Computed values

r2SCAN predicts that thortveitite-type Mg2As2O7 (C2/m) has a unit-cell volume of 259.8 Å³ and a number of atoms in the cell of 22.
PBEsol+D3(BJ) predicts that trigonal CsCu₃O₂ (P-3m1) has a unit cell volume of 113.5 Å³, a number of formula units Z of 1 and a volume per atom of 18.92 Å³.
PBE gives monoclinic Si₆CGe₅ (Cm) a unit-cell volume (24 atoms) of 472.2 Å³ and a volume per atom of 19.67 Å³.
GFN1-xTB (tight binding) gives CSi3 (P-4m2) a conventional cell volume (Z = 2) of 128.0 Å³.
HISS gives tetragonal TaVSi₂Sb₂ (P4mm) a unit cell volume of 100.6 Å³ and a number of atoms in the cell of 6.
HSE06 gives cubic V₂MoCr (F-43m) a conventional cell volume (16 atoms) of 208.6 Å³.
r²SCAN+rVV10 predicts that tetragonal Zr₂Ni₂InBi (I-42d) has a unit cell volume of 466.1 Å³ and a number of formula units Z of 4.
r2SCAN gives wurtzite indium monoarsenide a cell volume of 114.0 Å³ and a number of formula units Z of 2.
PBEsol predicts that Mo2NiSi2 (P4/mbm) has a volume of the unit cell (Z = 2) of 131.3 Å³.
PET-OMat-S (machine-learned potential) predicts that orthorhombic ZrTiSi₄ (F222) has a unit-cell volume of 372.7 Å³ and a number of formula units Z of 4.
PBE predicts that orthorhombic PrPtIn (Pnma) has a cell volume V (12 atoms) of 286.1 Å³ and a volume per atom of 23.84 Å³.
WC gives orthorhombic In₂Ga₂SbP₃ (Cmm2) a cell volume V of 396.8 Å³ and a number of atoms in the cell of 16.